DFT results

zinc-blende Si0.5Ge0.5, boron-hydrogen pair (B(Ge)–H(i)), an ordered alloy
functional: DFT-r2SCAN
transition level ε(0/2-) measured from the VBM: 0.76 eV

SrPbI4 (space group #10)
functional: r²SCAN+rVV10
E_form: -1.33 eV atom⁻¹

Ba2TaN3 (space group #15)
functional: DFT-r2SCAN
theoretical smallest direct gap: 2.40 eV

SrCa2LaCo (space group #123)
functional: DFT-r2SCAN
g(EF): 0.56 per eV per atom

Tl3AsS3 (space group #160)
functional: r²SCAN+rVV10
magnetic moment: 0.00 μB per atom

Fm-3m YB12(110) deposited on C2/c Nb2O5(100)
functional: r²SCAN+rVV10 with HSE06 band edges
remark: this method failed a lab check: a barrier's change between two metals on one substrate
electron barrier height: 0.27 eV
hole barrier height: 3.84 eV

C3H5N7O5 (space group #4)
functional: r²SCAN+rVV10 shifted to the HSE06 gap
direct-transition absorption onset at α = 1 × 10⁴ cm⁻¹: 4.67 eV
theoretical offset of the absorption onset above the band gap: 0.03 eV
direct-transition absorption onset at α = 10 × 10⁴ cm⁻¹: 4.69 eV
α at 589 nm (direct transitions only): 0.00 per μm
ideal PCE at 0.5 μm absorber thickness (direct transitions only): 0.0 %

ZrP2O6F2 (space group #164), free-standing 2D crystal, 3 layers
functional: SevenNet-l3i5+D3(BJ) (machine-learned potential)
cleavage energy Ecl: 0.30 J/m²

GeO2 (space group P3121), Ni migration by the interstitial mechanism, α-quartz, charge +1, unpaired electrons: 1
functional: DFT-HSE06
energy barrier for migration along [0 0 1]: 0.28 eV

SrLuAgS3 (space group C2/m)
functional: DFT-r2SCAN
Ag–S nearest-neighbor distance: 2.50 Å
Lu–S nearest-neighbor distance: 2.70 Å
Sr–S nearest-neighbor distance: 2.97 Å

Ba2GaSnN (space group P21/m)
functional: r²SCAN+rVV10
reflectivity (450 nm): 34 %
reflectivity (550 nm): 38 %
reflectivity (633 nm): 35 %
reflectivity (650 nm): 36 %

BaSr5In6 (space group #65)
functional: DFT-r2SCAN
reflectivity (450 nm): 63 %
reflectivity (550 nm): 58 %
reflectivity (633 nm): 58 %
reflectivity (650 nm): 60 %

ordered PdGe0.75Si0.25 (space group #6)
functional: DFT-r2SCAN
elastic stiffness constant C44: 66.8 GPa
elastic stiffness constant C55: 88.6 GPa
elastic stiffness constant C66: 76.0 GPa
elastic stiffness constant C15: 2.5 GPa
elastic stiffness constant C25: 0.4 GPa
elastic stiffness constant C35: -4.1 GPa

Cr2SbS2 (space group P21/m)
functional: DFT-r2SCAN
modulus of rigidity (G): 32.4 GPa
E-modulus: 76.8 GPa
Poisson's ratio σ: 0.19
crystallographic density Dx: 4.85 g/cm³
K: 39.1 GPa
universal elastic anisotropy index: 0.66

C15 ScIr2 (space group Fd-3m)
functional: DFT-r2SCAN
bulk elastic modulus: 236 GPa

SnSiGeO6 (space group #1), +1.6% biaxial strain in the (010) plane
functional: DFT-PBEsol
electron effective mass: 0.47 m0